Calculated properties

r²SCAN run on CoZn13/InAlAs2(001) finished: interfacial energy γ = 0.64 J m-2
r²SCAN run on holmium/InAlP2(001) finished: interfacial energy γ = -2.97 J m-2
r²SCAN run on ScRe2/6H-SiC(000-1) finished: interfacial energy γ = 0.94 J m-2
r²SCAN run on titanium diboride/In2AsP(001) finished: interfacial energy γ = 1.74 J m-2